Simulation summary

[r2SCAN+SOC] AuC2SnTi4 (P-6m2): unit cell volume = 114.6 Å³, number of formula units Z = 1
[r²SCAN] rock-salt palladium monohydride: unit cell volume = 69.44 Å³, number of formula units Z = 4
[r²SCAN] Sn3Te (P4/mmm): unit cell volume (4 atoms) = 120.1 Å³
[r²SCAN] FePd2 (Cmmm): unit cell volume (12 atoms) = 169.9 Å³
[r2SCAN+rVV10] BiLa2Se (R-3m): unit cell volume (hexagonal axes) = 385.2 Å³, number of formula units Z = 3
[PET-OMat-S (machine-learned potential)] AsLa2Se (C2/c): unit cell volume = 930.6 Å³, number of formula units Z = 8
[r²SCAN] Na2InScSeS3 (Pm): unit cell volume (Z = 1) = 170.7 Å³
[PET-MAD-S 1.6 (machine-learned potential)] BaCaTe2 (R3m): unit cell volume (hexagonal axes) = 453.4 Å³, number of formula units Z = 3